Calculated properties

According to r2SCAN+rVV10, SrAgBiS3 (P21/m) has a B/G of 2.03, a speed of longitudinal sound waves of 3.91 km/s, a S-wave velocity V_S of 2.13 km/s, a v_m of 2.38 km/s, a Debye temperature θ_D of 244 K and a minimum lattice thermal conductivity of 0.54 W/(m K).
According to r2SCAN+rVV10, LaPtSb (P6₃/mmc) (remark: metallic, and in good metals electrons carry most of the heat) has a B/G of 2.88, a speed of longitudinal sound waves of 3.80 km/s, a S-wave velocity V_S of 1.85 km/s, a v_m of 2.08 km/s, a Debye temperature θ_D of 211 K and a minimum lattice thermal conductivity of 0.49 W/(m K).
According to r²SCAN, Ba₂Ir₃O₈ (C2/m) has a B/G of 3.52, a speed of longitudinal sound waves of 4.49 km/s, a S-wave velocity V_S of 2.04 km/s, a v_m of 2.30 km/s, a Debye temperature θ_D of 276 K and a minimum lattice thermal conductivity of 0.78 W/(m K).
According to r²SCAN, NaC₂O₃N₂H₃ (P2₁/m) has a B/G of 2.04, a speed of longitudinal sound waves of 5.28 km/s, a S-wave velocity V_S of 2.88 km/s, a v_m of 3.21 km/s, a Debye temperature θ_D of 444 K and a minimum lattice thermal conductivity of 1.3 W/(m K).
At the r2SCAN+rVV10 level, YRhBi₂ (I4/mmm) (remark: metallic, and in good metals electrons carry most of the heat) shows a B/G of 2.91, a speed of longitudinal sound waves of 3.26 km/s, a S-wave velocity V_S of 1.59 km/s, a v_m of 1.78 km/s, a Debye temperature θ_D of 183 K and a minimum lattice thermal conductivity of 0.42 W/(m K).
According to r2SCAN+U, Sr3Fe2(SeO3)6 (R-3c) has a B/G of 1.93, a speed of longitudinal sound waves of 4.60 km/s, a S-wave velocity V_S of 2.55 km/s, a v_m of 2.84 km/s, a Debye temperature θ_D of 341 K and a minimum lattice thermal conductivity of 0.88 W/(m K).
According to r2SCAN+U, BaEuFe₂O₅ (P4/mmm) (remark: metallic, and in good metals electrons carry most of the heat) has a B/G of 1.87, a speed of longitudinal sound waves of 5.99 km/s, a S-wave velocity V_S of 3.35 km/s, a v_m of 3.73 km/s, a Debye temperature θ_D of 470 K and a minimum lattice thermal conductivity of 1.3 W/(m K).
According to r²SCAN, CaSc₂Pd₄Ge₄ (Immm) (remark: metallic, and in good metals electrons carry most of the heat) has a B/G of 1.91, a speed of longitudinal sound waves of 5.34 km/s, a S-wave velocity V_S of 2.97 km/s, a v_m of 3.30 km/s, a Debye temperature θ_D of 378 K and a minimum lattice thermal conductivity of 0.93 W/(m K).